## HgCd$_3$TeSe$_3$ (No. 160)
r²SCAN results
volume of the unit cell (hexagonal axes, 24 atoms): 734.2 Å³

## BGaAlP$_3$ (No. 44)
MACE-MPA-0 (machine-learned potential) results
volume of the unit cell (Z = 2): 209.9 Å³

## BaTm2ZnO5 (Pnma)
r²SCAN results
volume of the unit cell (Z = 4): 478.1 Å³

## CrRhSn$_2$ (No. 166)
r²SCAN results
volume of the unit cell (hexagonal axes, 144 atoms): 2762 Å³
volume per atom: 19.18 Å³